DFT results

With DFT-r2SCAN, we obtain for AcTaO4 (Cmc2_1, No. 36) a conventional cell volume of 341.5 Å³ and a number of atoms in the cell of 24. With DFT-PBEsol, we obtain for LaRhPdP2 (P4/nmm) a conventional cell volume of 169.3 Å³, a number of formula units Z of 2 and a volume per atom of 16.93 Å³. With DFT-r2SCAN, we obtain for Be2SnPbP4 (I-4) a unit cell volume (16 atoms) of 325.8 Å³. Calculations on Li (Fm-3m) with PET-OMAD-S (machine-learned potential) yield a unit cell volume (4 atoms) of 80.89 Å³. With DFT-r2SCAN, we obtain for Y2Mn7B3 (P6/mmm) a unit cell volume of 318.2 Å³ and a number of formula units Z of 2. With DFT-PBEsol, we obtain for indium(I) sulfide (Pn-3m, No. 224) a cell volume V (Z = 2) of 248.4 Å³. With DFT-r2SCAN, we obtain for Ba4Y2Cu6O13 (Pmmm) a volume of the unit cell (25 atoms) of 348.0 Å³. With PET-OMat-S (machine-learned potential), we obtain for Li2BaCd2Ge2 (C2/m, No. 12) a unit cell volume of 327.4 Å³ and a number of atoms in the cell of 14. Calculations on ZrFe4Pd (F-43m) with WC yield a volume of the unit cell (Z = 4) of 314.5 Å³. Calculations on Zr2Ir2InAl (P-6m2, No. 187) with AM05 yield a unit cell volume of 103.2 Å³ and a number of formula units Z of 1. Calculations on CrCu5 (P4/mmm) with DFT-r2SCAN (remark: not the ground state; doubtful) yield a unit cell volume (6 atoms) of 68.48 Å³. Calculations on Ga3P2N (Cc) with DFT-r2SCAN yield a conventional cell volume of 403.8 Å³ and a number of atoms in the cell of 24. With r2SCAN+rVV10, we obtain for Cs2Ca2BrCl5 (P4/m, No. 83) a unit cell volume of 316.6 Å³, a number of formula units Z of 1 and a volume per atom of 31.66 Å³. With DFT-r2SCAN, we obtain for Zr2Cr4Ga3N3 (C2/c, No. 15) a conventional cell volume (Z = 4) of 597.6 Å³ and a volume per atom of 12.45 Å³. Calculations on PdCo2NiGe2 (P3m1) with SevenNet-0 (machine-learned potential) yield a conventional cell volume (6 atoms) of 76.62 Å³ and a volume per atom of 12.77 Å³. Calculations on Zn3SnO2F6 (P2/m, No. 10) with r2SCAN+rVV10 yield a conventional cell volume (Z = 1) of 139.1 Å³.